Calculated properties

Au2Y2Te (P-6m2) by HSE06 hybrid DFT -> calculated band gap 0.0 eV
hexagonal zirconium (10-11) grown on β-NaN3 (01-12) by r2SCAN+rVV10 -> shortest interatomic distance across the interface 1.99 Å, interface dipole 1.30 eV
MnCa2Br6 (C2/m) by r2SCAN+U+rVV10 -> formation energy -1.9 eV/atom
Zn2Ge2As3P (C2), antimony substitutional on germanium (SbGe) by HSE06 hybrid DFT -> (0/+) defect level above the top of the valence band 1.30 eV, (0/+) defect level below the bottom of the conduction band 0.05 eV
InAuTb (P-62m) by r2SCAN meta-GGA -> DOS at E_F with SOC 0.33 per eV per atom
MoO2Br2 (Cc) by r2SCAN+rVV10 and r2SCAN (remark: signs depend on the cell's orientation) -> piezoelectric constant e11 0.01 C/m2, piezoelectric constant e12 -0.07 C/m2, piezoelectric constant e13 0.47 C/m2, piezoelectric constant e15 -0.10 C/m2, piezoelectric constant e24 -0.05 C/m2, piezoelectric constant e26 0.01 C/m2
IrVTi2 (P42/mmc) by r2SCAN meta-GGA -> electric field gradient V_zz at Ti 5.44 ×10²¹ V/m², electric field gradient asymmetry η at the titanium nucleus 0.17, Ti NQCC (absolute value) 32.5 MHz, Ti NQR frequency ν_NQR (highest line) 6.94 MHz, electric field gradient V_zz at V 1.54 ×10²¹ V/m², electric field gradient asymmetry η at the vanadium nucleus 0.00
NiCo5Hf6 (Immm) by r2SCAN meta-GGA -> modulus of the Hf atomic spin moment with SO coupling 0.19 Bohr magnetons, modulus of the Co atomic spin moment with SO coupling 1.42 Bohr magnetons, modulus of the Ni atomic spin moment with SO coupling 0.47 Bohr magnetons, spin contribution to the total magnetic moment with SOC 3.93 μB per formula unit
Sn6PtSr2 (P-3m1) by r2SCAN meta-GGA (remark: metallic, and in good metals electrons carry most of the heat) -> K/G 2.31, speed of sound (longitudinal) 3.31 km/s, S-wave velocity V_S 1.73 km/s, Debye sound velocity v_D 1.94 km/s, Θ_D 193 K, minimum lattice thermal conductivity 0.42 W m-1 K-1
Al3La3Ge2 (Cmcm) by r2SCAN meta-GGA -> partial DOS of La 5d states at E_F per eV and La atom 0.91, partial DOS of La 4f states at E_F per eV and La atom 0.089, partial DOS of Al 3p states at E_F per eV and Al atom 0.28, partial DOS of Ge 4s states at E_F per eV and Ge atom 0.032, partial DOS of Ge 4p states at E_F per eV and Ge atom 0.16
La6CSb2 (Fm-3m) by r2SCAN+rVV10 (remark: metallic, and in good metals electrons carry most of the heat) -> Θ_D 164 K, minimum lattice thermal conductivity 0.36 W m-1 K-1
Ta2CrSe6 (C2/m) by r2SCAN+rVV10 -> saturation magnetization 0.15 T, electron spin polarisation at ε_F -49 %
Sr2CaO3 (Fddd), at 600 K by r2SCAN meta-GGA -> frequency at 50% cumulative lattice thermal conductivity 51 cm⁻¹, frequency at 90% cumulative lattice thermal conductivity 121 cm⁻¹
TiRhSi, (100) film, about 12 Å thick, with Nb for the outermost Ti by DFT (PBEsol) -> E_vac − E_F 3.4 eV
AlGaPt6Ba2 (R-3m) by r2SCAN meta-GGA -> bare Drude plasma energy 2.34 eV, smallest principal Drude plasma energy ħω_p 1.07 eV, energy of the lowest plasmon mode 10.36 eV, fraction of incident sunlight absorbed by an opaque specimen 44 %, visible transmittance T_vis at a film thickness of 10 nm 28 %, spectral extent of optical hyperbolicity 0.00 eV
K4P3 (Cmcm) by r2SCAN+rVV10 -> shortest P–P bond length 2.18 Å, shortest K–P bond length 3.29 Å